Computed values

Ag$_{2}$SbGaSe$_{4}$ (Fmm2) | PBEsol (remark: doubtful: it relaxed to a cell whose proportions differ from the given one's by over 8%) | relative energy vs. I-4 ordering: -23.07 meV atom⁻¹